Task: estimate the rev-vdW-DF2 result for AlB2P3 (Cmcm, orthorhombic).
Answer: conventional cell volume (24 atoms) 429.7 Å³

Q: What does r2SCAN+rVV10 give for Rb2Al2Se3S (P1)?
A: The conventional cell volume (8 atoms) is 240.0 Å³.